compound & symmetry & theory & result \\
\hline
CaNi$_4$As$_2$ & P4$_2$/mnm, No. 136 & DFT (r2SCAN) & resistivity times mean free path along worst axis 16.7 ×10⁻¹⁶ Ω m² \\
Sr2AlO4 & I4/mmm & DFT (r2SCAN) & resistivity times mean free path along worst axis 70.6 ×10⁻¹⁶ Ω m²; spin polarisation of current -100 % \\
ScHfNi10 & Pmmm & DFT (r2SCAN) & resistivity times mean free path along worst axis 13.2 ×10⁻¹⁶ Ω m²; spin polarisation of current 10 % \\
FeCu$_3$ & P4/mmm, No. 123 & DFT (r2SCAN) & resistivity times mean free path along worst axis 14.7 ×10⁻¹⁶ Ω m² \\
Hf4Co2Al5 & P2/m & DFT (r2SCAN) & resistivity times mean free path along worst axis 47.3 ×10⁻¹⁶ Ω m² \\
ScZrIr$_6$ & P4/mmm, No. 123 & DFT (r2SCAN) & resistivity times mean free path along worst axis 8.59 ×10⁻¹⁶ Ω m² \\
Fe$_5$Ge$_3$ & C2/c, No. 15 & DFT (r2SCAN) & resistivity times mean free path along worst axis 19.5 ×10⁻¹⁶ Ω m²; spin polarisation of current 72 % \\
MgAg$_2$ & I4/mmm, No. 139 & DFT (r2SCAN) & resistivity times mean free path along worst axis 9.44 ×10⁻¹⁶ Ω m² \\
Ti3Si & Pmmn & DFT (r2SCAN) & resistivity times mean free path along worst axis 23.0 ×10⁻¹⁶ Ω m² \\
Nb$_2$SeS$_3$ & P3m1, No. 156 & r2SCAN+rVV10 & resistivity times mean free path along worst axis 70.6 ×10⁻¹⁶ Ω m²; spin polarisation of current 28 % \\
Ca$_6$Mg$_2$In & P$\bar{3}$m1, No. 164 & DFT (r2SCAN) & resistivity times mean free path along worst axis 21.0 ×10⁻¹⁶ Ω m² \\
SrPb$_2$OsO$_6$ & P2$_1$/c, No. 14 & DFT (r2SCAN) & resistivity times mean free path along worst axis 93.1 ×10⁻¹⁶ Ω m²; spin polarisation of current 100 % \\